Computed values

r²SCAN+rVV10 gives Im-3m Nb(110) covered by C2/m Al2O3(100) (remark: this method missed its lab check) a static permittivity of the film along the normal of 8.10.

r²SCAN+rVV10 gives Si(111) covered by epitaxial CaF2 (remark: not checked against measurements) a static permittivity of the film along the normal of 6.86.

r²SCAN+rVV10 gives Fd-3m MgAl2O4(100) on P4/mmm TiAl(110) (remark: this method missed its lab check) a static permittivity of the film along the normal of 7.96.